## BeNH (P4/nmm)
r²SCAN+SOC results
valence spin splitting: 0.00 meV
valence spin splitting coefficient α: 0.00 eV Å
conduction spin splitting: 0.00 meV
conduction spin splitting coefficient α: 0.00 eV Å

## SnHBr3 (P21/c, No. 14)
r²SCAN+rVV10 results
mean Bader charge (Sn): 1.19 e
mean Bader charge (H): 0.20 e
mean Bader charge (Br): -0.46 e

## Hf3TaC2N2 (Cmmm)
DFT (PBEsol) results
density of states within about 0.2 eV of the Fermi level: 0.274 states/eV per atom
shear modulus (Hill average): 196.4 GPa
Young's modulus (Hill average): 479.7 GPa
Poisson's ratio (Hill average): 0.221
longitudinal speed of sound in a polycrystal: 6.289 km/s
transverse speed of sound in a polycrystal: 3.764 km/s

## Ta-Nb-Pt compound TaNbPt3 (Cmcm, No. 63)
r²SCAN-L results
volume: 16.3 Å³ per atom